r²SCAN predicts that zinc oxide (ZnO) (P3m1) (remark: signs depend on the cell's orientation) has a r33 Pockels coefficient of 4.19 pm/V, a r13 Pockels coefficient of -2.15 pm/V, a r51 Pockels coefficient of -1.90 pm/V and a r22 Pockels coefficient of -0.01 pm/V.

r²SCAN gives KSi2BO6 (P212121) (remark: signs depend on the cell's orientation) a r52 Pockels coefficient of 0.26 pm/V, a r41 Pockels coefficient of 0.24 pm/V and a r63 Pockels coefficient of 0.11 pm/V.